{"formula": "Mg4NiIn", "sg": "Immm", "xc": "r2SCAN", "colour CIELAB (L*)": 89, "colour CIELAB (a*)": 0.00, "colour CIELAB (b*)": 0.00, "colour CIELAB (C*)": 0.00}
{"formula": "Ti₆O(101̄0) covered by WB(001)", "xc": "r2SCAN+rVV10", "work of separation [J/m²]": 4.41, "shortest distance across [Å]": 2.13, "contact potential [eV]": 1.48}